With r2SCAN meta-GGA, we obtain for the 119Sn Mössbauer spectrum of In<sub>2</sub>Ga<sub>2</sub>Sn (#127) an isomer shift at Sn nuclei (CaSnO<sub>3</sub> or SnO<sub>2</sub> standard) of 2.75 mm/s, a nuclear quadrupole splitting of Sn of -0.28 mm/s, a principal component of the electric field gradient at the tin site of 3.39 ×10²¹ V/m² and an EFG asymmetry parameter η at the Sn site of 0.00.

Calculations on the 119Sn Mössbauer spectrum of Pb<sub>4</sub>SnSe<sub>5</sub> (#166) with r2SCAN+rVV10 yield an isomer shift at Sn nuclei (CaSnO<sub>3</sub> or SnO<sub>2</sub> standard) of 3.78 mm/s, a nuclear quadrupole splitting of Sn of -0.02 mm/s, a principal component of the electric field gradient at the tin site of 0.29 ×10²¹ V/m² and an EFG asymmetry parameter η at the Sn site of 0.00.

With r2SCAN meta-GGA, we obtain for the 119Sn Mössbauer spectrum of Li4TiSnO6 (C2) an isomer shift at Sn nuclei (CaSnO<sub>3</sub> or SnO<sub>2</sub> standard) of 0.15 mm/s, a nuclear quadrupole splitting of Sn of -0.19 mm/s, a principal component of the electric field gradient at the tin site of 2.30 ×10²¹ V/m² and an EFG asymmetry parameter η at the Sn site of 0.30.

With r2SCAN meta-GGA, we obtain for the 119Sn Mössbauer spectrum of La<sub>2</sub>YSn (#123) an isomer shift at Sn nuclei (CaSnO<sub>3</sub> or SnO<sub>2</sub> standard) of 1.71 mm/s, a nuclear quadrupole splitting of Sn of 0.13 mm/s, a principal component of the electric field gradient at the tin site of -1.62 ×10²¹ V/m² and an EFG asymmetry parameter η at the Sn site of 0.00.

Calculations on the 119Sn Mössbauer spectrum of Cu6Fe2SnS8 (P-4m2) with r2SCAN meta-GGA yield an isomer shift at Sn nuclei (CaSnO<sub>3</sub> or SnO<sub>2</sub> standard) of 1.59 mm/s, a nuclear quadrupole splitting of Sn of 0.01 mm/s, a principal component of the electric field gradient at the tin site of -0.071 ×10²¹ V/m² and an EFG asymmetry parameter η at the Sn site of 0.00.

Calculations on the 119Sn Mössbauer spectrum of Fe<sub>2</sub>Pd<sub>8</sub>Sn (#12) with r2SCAN meta-GGA yield an isomer shift at Sn nuclei (CaSnO<sub>3</sub> or SnO<sub>2</sub> standard) of 1.51 mm/s, a nuclear quadrupole splitting of Sn of 0.64 mm/s, a principal component of the electric field gradient at the tin site of -7.67 ×10²¹ V/m² and an EFG asymmetry parameter η at the Sn site of 0.12.

Calculations on the 119Sn Mössbauer spectrum of Na<sub>2</sub>BaCd<sub>2</sub>Sn<sub>2</sub> (#166) with r2SCAN meta-GGA yield an isomer shift at Sn nuclei (CaSnO<sub>3</sub> or SnO<sub>2</sub> standard) of 1.89 mm/s, a nuclear quadrupole splitting of Sn of 0.52 mm/s, a principal component of the electric field gradient at the tin site of -6.26 ×10²¹ V/m² and an EFG asymmetry parameter η at the Sn site of 0.00.

With r2SCAN meta-GGA, we obtain for the 119Sn Mössbauer spectrum of YPt<sub>2</sub>Sn (#11) an isomer shift at Sn nuclei (CaSnO<sub>3</sub> or SnO<sub>2</sub> standard) of 1.71 mm/s, a nuclear quadrupole splitting of Sn of 0.48 mm/s, a principal component of the electric field gradient at the tin site of -5.26 ×10²¹ V/m² and an EFG asymmetry parameter η at the Sn site of 0.76.

Calculations on the 119Sn Mössbauer spectrum of Y<sub>2</sub>AuSn (#11) with r2SCAN meta-GGA yield an isomer shift at Sn nuclei (CaSnO<sub>3</sub> or SnO<sub>2</sub> standard) of 1.81 mm/s, a nuclear quadrupole splitting of Sn of -0.24 mm/s, a principal component of the electric field gradient at the tin site of 2.55 ×10²¹ V/m² and an EFG asymmetry parameter η at the Sn site of 0.85.

Calculations on the 119Sn Mössbauer spectrum of La<sub>4</sub>SnTe<sub>2</sub>Se (#10) with r2SCAN+rVV10 yield an isomer shift at Sn nuclei (CaSnO<sub>3</sub> or SnO<sub>2</sub> standard) of 1.98 mm/s, a nuclear quadrupole splitting of Sn of -0.10 mm/s, a principal component of the electric field gradient at the tin site of 1.17 ×10²¹ V/m² and an EFG asymmetry parameter η at the Sn site of 0.49.

With r2SCAN+rVV10, we obtain for the 119Sn Mössbauer spectrum of InSn<sub>2</sub>Bi (#123) an isomer shift at Sn nuclei (CaSnO<sub>3</sub> or SnO<sub>2</sub> standard) of 3.02 mm/s, a nuclear quadrupole splitting of Sn of 0.20 mm/s, a principal component of the electric field gradient at the tin site of -2.11 ×10²¹ V/m² and an EFG asymmetry parameter η at the Sn site of 0.90.

Calculations on the 119Sn Mössbauer spectrum of Ni<sub>9</sub>Zn<sub>2</sub>Sn (#123) with r2SCAN meta-GGA yield an isomer shift at Sn nuclei (CaSnO<sub>3</sub> or SnO<sub>2</sub> standard) of 1.38 mm/s, a nuclear quadrupole splitting of Sn of -0.08 mm/s, a principal component of the electric field gradient at the tin site of 0.91 ×10²¹ V/m² and an EFG asymmetry parameter η at the Sn site of 0.00.

With r2SCAN+rVV10, we obtain for the 119Sn Mössbauer spectrum of Sn<sub>2</sub>SbTe (#166) an isomer shift at Sn nuclei (CaSnO<sub>3</sub> or SnO<sub>2</sub> standard) of 2.89 mm/s, a nuclear quadrupole splitting of Sn of -0.12 mm/s, a principal component of the electric field gradient at the tin site of 1.45 ×10²¹ V/m² and an EFG asymmetry parameter η at the Sn site of 0.00.

Calculations on the 119Sn Mössbauer spectrum of K<sub>2</sub>ZnSn (#63) with r2SCAN meta-GGA yield an isomer shift at Sn nuclei (CaSnO<sub>3</sub> or SnO<sub>2</sub> standard) of 1.98 mm/s, a nuclear quadrupole splitting of Sn of -0.17 mm/s, a principal component of the electric field gradient at the tin site of 1.75 ×10²¹ V/m² and an EFG asymmetry parameter η at the Sn site of 0.97.

With r2SCAN meta-GGA, we obtain for the 119Sn Mössbauer spectrum of ScAgGaSn (#47) an isomer shift at Sn nuclei (CaSnO<sub>3</sub> or SnO<sub>2</sub> standard) of 2.02 mm/s, a nuclear quadrupole splitting of Sn of -1.56 mm/s, a principal component of the electric field gradient at the tin site of 18.3 ×10²¹ V/m² and an EFG asymmetry parameter η at the Sn site of 0.42.

Calculations on the 119Sn Mössbauer spectrum of SnGe<sub>2</sub>O<sub>6</sub> (#15) with r2SCAN meta-GGA yield an isomer shift at Sn nuclei (CaSnO<sub>3</sub> or SnO<sub>2</sub> standard) of 0.02 mm/s, a nuclear quadrupole splitting of Sn of 0.55 mm/s, a principal component of the electric field gradient at the tin site of -6.35 ×10²¹ V/m² and an EFG asymmetry parameter η at the Sn site of 0.54.

Calculations on the 119Sn Mössbauer spectrum of AuIn<sub>8</sub>Sn<sub>2</sub> (#12) with r2SCAN meta-GGA yield an isomer shift at Sn nuclei (CaSnO<sub>3</sub> or SnO<sub>2</sub> standard) of 2.57 mm/s, a nuclear quadrupole splitting of Sn of 0.45 mm/s, a principal component of the electric field gradient at the tin site of -5.12 ×10²¹ V/m² and an EFG asymmetry parameter η at the Sn site of 0.65.

With r2SCAN meta-GGA, we obtain for the 119Sn Mössbauer spectrum of Au<sub>2</sub>Zn<sub>2</sub>Sn (#139) an isomer shift at Sn nuclei (CaSnO<sub>3</sub> or SnO<sub>2</sub> standard) of 2.78 mm/s, a nuclear quadrupole splitting of Sn of -0.22 mm/s, a principal component of the electric field gradient at the tin site of 2.68 ×10²¹ V/m² and an EFG asymmetry parameter η at the Sn site of 0.00.

Calculations on the 119Sn Mössbauer spectrum of La3Sn (Pm-3m) with r2SCAN meta-GGA yield an isomer shift at Sn nuclei (CaSnO<sub>3</sub> or SnO<sub>2</sub> standard) of 1.77 mm/s and a nuclear quadrupole splitting of Sn of 0.00 mm/s.

Calculations on the 119Sn Mössbauer spectrum of C10H14Cl6N4Sn (P-1) with r2SCAN+rVV10 yield an isomer shift at Sn nuclei (CaSnO<sub>3</sub> or SnO<sub>2</sub> standard) of 0.66 mm/s, a nuclear quadrupole splitting of Sn of -0.07 mm/s, a principal component of the electric field gradient at the tin site of 0.79 ×10²¹ V/m² and an EFG asymmetry parameter η at the Sn site of 0.25.

Calculations on the 119Sn Mössbauer spectrum of Ba<sub>2</sub>Au<sub>4</sub>Ga<sub>3</sub>Sn (#115) with r2SCAN meta-GGA yield an isomer shift at Sn nuclei (CaSnO<sub>3</sub> or SnO<sub>2</sub> standard) of 2.06 mm/s, a nuclear quadrupole splitting of Sn of 0.98 mm/s, a principal component of the electric field gradient at the tin site of -11.8 ×10²¹ V/m² and an EFG asymmetry parameter η at the Sn site of 0.00.

With r2SCAN+rVV10, we obtain for the 119Sn Mössbauer spectrum of Rb<sub>3</sub>NpSn<sub>2</sub>Te<sub>6</sub> (#12) an isomer shift at Sn nuclei (CaSnO<sub>3</sub> or SnO<sub>2</sub> standard) of 3.25 mm/s, a nuclear quadrupole splitting of Sn of 0.09 mm/s, a principal component of the electric field gradient at the tin site of -1.13 ×10²¹ V/m² and an EFG asymmetry parameter η at the Sn site of 0.06.

Calculations on the 119Sn Mössbauer spectrum of Nb<sub>14</sub>AlSn (#123) with r2SCAN meta-GGA yield an isomer shift at Sn nuclei (CaSnO<sub>3</sub> or SnO<sub>2</sub> standard) of 1.42 mm/s, a nuclear quadrupole splitting of Sn of 0.00 mm/s, a principal component of the electric field gradient at the tin site of -0.048 ×10²¹ V/m² and an EFG asymmetry parameter η at the Sn site of 0.00.

With r2SCAN meta-GGA, we obtain for the 119Sn Mössbauer spectrum of D019 Fe3Sn (P63/mmc) an isomer shift at Sn nuclei (CaSnO<sub>3</sub> or SnO<sub>2</sub> standard) of 1.51 mm/s, a nuclear quadrupole splitting of Sn of 0.00 mm/s, a principal component of the electric field gradient at the tin site of 0.03 ×10²¹ V/m² and an EFG asymmetry parameter η at the Sn site of 0.00.